Computed values

* I6 Pb1 Tl4 (P4/mnc): r2SCAN+rVV10 change of the mean refractive index with pressure 97.67 10⁻³ per GPa, largest stress-optic coefficient 72.6 per TPa, largest acousto-optic figure of merit for longitudinal sound 407.83 10⁻¹⁵ s³/kg, largest Brillouin figure n⁷p²/ρv 1687.2 10⁻⁹ m² s/kg
* K2TlAsS3 (P213): r2SCAN+rVV10 change of the mean refractive index with pressure 72.66 10⁻³ per GPa, largest stress-optic coefficient 40.46 per TPa, largest acousto-optic figure of merit for longitudinal sound 141 10⁻¹⁵ s³/kg, largest Brillouin figure n⁷p²/ρv 1605.5 10⁻⁹ m² s/kg
* Al1 Au1 Se2 (R3̄m): r2SCAN+rVV10 change of the mean refractive index with pressure 11.69 10⁻³ per GPa, largest acousto-optic figure of merit for longitudinal sound 17.72 10⁻¹⁵ s³/kg, largest Brillouin figure n⁷p²/ρv 722.3 10⁻⁹ m² s/kg
* As2 Ca1 O6 (P3̄1m): r2SCAN+rVV10 change of the mean refractive index with pressure 0.57 10⁻³ per GPa, largest stress-optic coefficient 4.7 per TPa, largest acousto-optic figure of merit for longitudinal sound 1.22 10⁻¹⁵ s³/kg, largest Brillouin figure n⁷p²/ρv 36.0 10⁻⁹ m² s/kg
* defect chalcopyrite CdAl₂Te₄: r²SCAN change of the mean refractive index with pressure 26.38 10⁻³ per GPa, largest stress-optic coefficient 41.82 per TPa, largest acousto-optic figure of merit for longitudinal sound 31.35 10⁻¹⁵ s³/kg, largest Brillouin figure n⁷p²/ρv 782 10⁻⁹ m² s/kg
* AgBrF4 (C2/m): r2SCAN+rVV10 change of the mean refractive index with pressure 38.36 10⁻³ per GPa, largest acousto-optic figure of merit for longitudinal sound 93.3 10⁻¹⁵ s³/kg, largest Brillouin figure n⁷p²/ρv 1462.7 10⁻⁹ m² s/kg
* K2OsONI5 (Pnma): r2SCAN+rVV10 change of the mean refractive index with pressure 77.55 10⁻³ per GPa, largest stress-optic coefficient 45.8 per TPa, largest acousto-optic figure of merit for longitudinal sound 243.56 10⁻¹⁵ s³/kg, largest Brillouin figure n⁷p²/ρv 1245.8 10⁻⁹ m² s/kg
* La1 Li1 Te2 (R3̄m): r2SCAN+rVV10 change of the mean refractive index with pressure 44.13 10⁻³ per GPa, largest stress-optic coefficient 23.1 per TPa, largest acousto-optic figure of merit for longitudinal sound 160.84 10⁻¹⁵ s³/kg, largest Brillouin figure n⁷p²/ρv 1841.9 10⁻⁹ m² s/kg
* Bi1 Cs1 S2 (R3̄m): r2SCAN+rVV10 change of the mean refractive index with pressure 9.63 10⁻³ per GPa, largest stress-optic coefficient 51.81 per TPa, largest acousto-optic figure of merit for longitudinal sound 28.3 10⁻¹⁵ s³/kg, largest Brillouin figure n⁷p²/ρv 800.4 10⁻⁹ m² s/kg
* Bi1 O3 Rh1 (Pnma): r²SCAN change of the mean refractive index with pressure -7.53 10⁻³ per GPa, largest stress-optic coefficient 36.73 per TPa, largest acousto-optic figure of merit for longitudinal sound 64.93 10⁻¹⁵ s³/kg, largest Brillouin figure n⁷p²/ρv 689.3 10⁻⁹ m² s/kg
* BaZnO2 (P3121): r2SCAN+rVV10 change of the mean refractive index with pressure 1.51 10⁻³ per GPa, largest stress-optic coefficient 10 per TPa, largest acousto-optic figure of merit for longitudinal sound 1.04 10⁻¹⁵ s³/kg, largest Brillouin figure n⁷p²/ρv 50.3 10⁻⁹ m² s/kg
* barium disulfide (C2/c): r2SCAN+rVV10 change of the mean refractive index with pressure 28.11 10⁻³ per GPa, largest stress-optic coefficient 40 per TPa, largest acousto-optic figure of merit for longitudinal sound 76.81 10⁻¹⁵ s³/kg, largest Brillouin figure n⁷p²/ρv 2119.7 10⁻⁹ m² s/kg
* dicesium disulfide (Immm): r2SCAN+rVV10 change of the mean refractive index with pressure 43.71 10⁻³ per GPa, largest acousto-optic figure of merit for longitudinal sound 88.77 10⁻¹⁵ s³/kg, largest Brillouin figure n⁷p²/ρv 753.3 10⁻⁹ m² s/kg
* Cs1 Cu3 O2 (P3̄m1): r2SCAN+rVV10 change of the mean refractive index with pressure 43.96 10⁻³ per GPa, largest stress-optic coefficient 36 per TPa, largest acousto-optic figure of merit for longitudinal sound 103.56 10⁻¹⁵ s³/kg, largest Brillouin figure n⁷p²/ρv 937.4 10⁻⁹ m² s/kg